We ran r2SCAN on La5Co19 [R-3m] and found that its unit-cell volume (hexagonal axes) is 1097 Å³ and its number of formula units Z is 3.

We ran r2SCAN on Ge1 Mg1 Rh2 [Fm-3m, No. 225] and found that its unit cell volume (16 atoms) is 221.6 Å³.

When In4Pd2GaAl [P-6m2] is calculated with PBEsol, the unit cell volume (8 atoms) is 160.4 Å³.

We ran PET-OMAD-S (machine-learned potential) on Al1 Ge2 Zr6 [P-62m, No. 189] and found that its cell volume is 180.5 Å³ and its number of atoms in the cell is 9.

When Cu1 Zr1 [Pm-3m, No. 221] is calculated with PBE, the unit cell volume is 35.00 Å³, the number of atoms in the cell is 2 and the volume per atom is 17.50 Å³.

When Ag3 Cu1 S8 Si2 Zn2 [P1, No. 1] is calculated with r2SCAN, the conventional cell volume (16 atoms) is 320.0 Å³.

We ran optB86b-vdW on BaY2Se3 [P-3m1] and found that its volume of the conventional unit cell is 160.4 Å³ and its number of atoms in the cell is 6.

When Hf1 Sn1 Ti1 Zr1 [P4mm, No. 99] is calculated with r2SCAN, the volume of the conventional unit cell is 83.50 Å³ and the number of atoms in the cell is 4.